Simulation summary

| crystal | symmetry | case | theory | share of the lattice thermal conductivity that is tunnelling between modes at 300 K by the Boltzmann equation in a learned potential [%] | share of the heat-carrying phonons' scattering that is by four-phonon collisions at 300 K by the Boltzmann equation in a learned potential [%] | free path beyond which half of the heat is carried at 300 K by the Boltzmann equation in a learned potential [nm] | lattice thermal conductivity along a at 300 K by the Boltzmann equation in a learned potential [W/(m K)] | lattice thermal conductivity along b at 300 K by the Boltzmann equation in a learned potential [W/(m K)] | lattice thermal conductivity along c at 300 K by the Boltzmann equation in a learned potential [W/(m K)] |
|---|---|---|---|---|---|---|---|---|---|
| EuTa2WS6 | P63/mcm | temperature: 300 | Boltzmann equation in PET-OMat, on a structure that the potential relaxed and DFT didn't | 1.07 | 7.9 | 51.6 | 9.59 | 9.59 | 2.59 |
| orthorhombic OsP₂ (osmium diphosphide) | Pnnm, orthorhombic | temperature: 300 | Boltzmann equation in PET-MAD, on a structure that the potential relaxed and DFT didn't | 0.20 | 2.2 | 176.2 | 36.39 | 37.64 | 35.46 |
| CuAlS2 | P-4m2 | temperature: 300 | Boltzmann equation in PET-MAD, on a structure that the potential relaxed and DFT didn't | 1.17 | 19.9 | 121.2 | 9.75 | 9.75 | 6.09 |
| orthorhombic Si₂ON₂ (disilicon dinitride oxide) | Cmc2₁, orthorhombic | temperature: 300 | Boltzmann equation in PET-MAD, on a structure that the potential relaxed and DFT didn't | 0.30 | 5.1 | 185.0 | 73.60 | 82.78 | 86.47 |
| monoclinic Ge1 Ru2 Si1 | P2₁, monoclinic | temperature: 300 | Boltzmann equation in PET-MAD, on a structure that the potential relaxed and DFT didn't | 2.00 | 8.0 | 32.8 | 6.43 | 6.72 | 6.52 |
| CuGaGe2P4 | P-42m | temperature: 300 | Boltzmann equation in PET-MAD, on a structure that the potential relaxed and DFT didn't | 0.35 | 14.3 | 365.0 | 40.46 | 40.46 | 38.56 |